First-principles data

According to r2SCAN+U, Li3MnAl2NbO7 (R3m, rhombohedral) has a stabilisation energy of the lowest-energy order found (collinear or non-collinear) with respect to the candidate's own magnetic order of 36.5 meV per magnetic atom, a stabilisation energy of non-collinear magnetic order at fixed crystal structure of 55.2 meV per magnetic atom, an angle between the nearest non-collinear spins of 120 °, a noncollinear (NCL) energy gain ΔE vs. the lowest collinear (CL) state of 36.5 meV per magnetic atom, a noncoplanar stabilization energy relative to the most stable coplanar or collinear spin configuration of 0.0 meV per magnetic atom and a stabilization energy of the lowest collinear or noncollinear state relative to the ferromagnet of 422 meV per magnetic atom.